Simulation summary

r2SCAN+U predicts that Ca2 Ga1 Mn1 O5 in Pnma, #62 (for T = 600 K) has a median heat-carrier MFP of 7.5 nm, a median heat-carrier speed of 3.4 km s⁻¹ and a median relaxation time of heat-carrying phonons of 2.2 ps. r2SCAN+rVV10 predicts that Cl6 Mg1 Ra2 in P2_1/c, #14 (for T = 300 K) has a median heat-carrier MFP of 5.4 nm, a median heat-carrier speed of 1.2 km s⁻¹ and a median relaxation time of heat-carrying phonons of 4.4 ps.